At the r2SCAN, with a core hole level, BaSr2As2O8 (R-3m, #166) (element: O) shows a mean O 1s core-level binding energy from core-hole calculations of 528.38 eV and a ΔEB of O 1s (max − min over sites) of 0.18 eV.